Computed values

HSE06 with spin-orbit coupling run on BiCa7F16LiS4Y2 in No. 107 finished: band gap with spin-orbit coupling in HSE06 = 0.37 eV, spin splitting at the valence edge in HSE06 = 0.000 meV, linear coefficient of the valence edge's spin splitting in HSE06 = 0.00 eV Å, share of Rashba's pattern in the valence edge's spins in HSE06 = 0.00 %, spin splitting at the conduction edge in HSE06 = 250 meV, linear coefficient of the conduction edge's spin splitting in HSE06 = 4.20 eV Å
HSE06 with spin-orbit coupling run on ordered KCdW0.75Mo0.25Te2Cl3 in No. 146 finished: band gap with spin-orbit coupling in HSE06 = 1.18 eV, spin splitting at the valence edge in HSE06 = 539 meV, spin splitting at the conduction edge in HSE06 = 2 meV, valley splitting of the valence edge in HSE06 = 539 meV, excess of the least direct gap over the band gap with spin-orbit coupling in HSE06 = 0.00 eV
HSE06 with spin-orbit coupling run on BiC4F3K4O12SSr3 in No. 25 finished: band gap with spin-orbit coupling in HSE06 = 1.31 eV, spin splitting at the valence edge in HSE06 = 187 meV, linear coefficient of the valence edge's spin splitting in HSE06 = 2.42 eV Å, share of Rashba's pattern in the valence edge's spins in HSE06 = 52 %, share of the valence edge's spins on one axis in HSE06 = 100 %, overall share of the valence edge's spins on one axis in HSE06 = 100 %